Calculated properties

Task: estimate the GFN1-xTB (tight binding) result for Ga3P2As in C2/m, monoclinic.
Answer: volume of the conventional unit cell (24 atoms) 578.6 Å³

Q: What does GGA-PBEsol give for rock-salt TaC in Fm-3m?
A: The unit cell volume is 87.62 Å³ and the number of formula units Z is 4.

Q: What does GGA-PBEsol give for Mg2ZnCoF8 in P-1, triclinic?
A: The unit cell volume (Z = 1) is 134.9 Å³.

Task: estimate the r²SCAN result for trisodium orthovanadate in Pmn21, orthorhombic.
Answer: volume of the unit cell 235.2 Å³ and number of atoms in the cell 16

Task: estimate the PET-OMat-S (machine-learned potential) result for Ag4Pt3 in Imm2, orthorhombic.
Answer: unit cell volume 233.0 Å³ and number of atoms in the cell 14

Task: estimate the r²SCAN+rVV10 result for CsTl2BiBr6 in P21/c, monoclinic.
Answer: conventional cell volume (20 atoms) 753.2 Å³

Task: estimate the r²SCAN+U result for (VO)3(AsO4)2·2H2O in P-1.
Answer: unit cell volume 467.7 Å³, number of atoms in the cell 44 and volume per atom 10.63 Å³

Task: estimate the r²SCAN result for HfNiPtAl in F-43m, cubic.
Answer: cell volume V 244.0 Å³ and number of formula units Z 4